VCrRh6 (P4/mmm) by r²SCAN -> V 3d partial density of states at the Fermi level per eV per V atom 1.29, Cr 3d partial density of states at the Fermi level per eV per Cr atom 1.26, Rh 4d partial density of states at the Fermi level per eV per Rh atom 0.77
Rh$_{2}$AuAl (P4/mmm) by r²SCAN -> Rh 4d partial density of states at the Fermi level per eV per Rh atom 0.96, Au 5d partial density of states at the Fermi level per eV per Au atom 0.30, Al 3p partial density of states at the Fermi level per eV per Al atom 0.19